First-principles data

[PBEsol, at the ground state's structure] Cs2NaGdH4F2 (Imm2): estimated energy of the trivalent cerium 5d state below the bottom of the conduction band = 1.00 eV
[r2SCAN+U, at the ground state's structure] Y3Si6N11 (P4bm): estimated energy of the trivalent cerium 5d state below the bottom of the conduction band = 0.72 eV
[PBEsol, at the ground state's structure] NaGdGeO4 (Pnma): estimated energy of the trivalent cerium 5d state below the bottom of the conduction band = -0.24 eV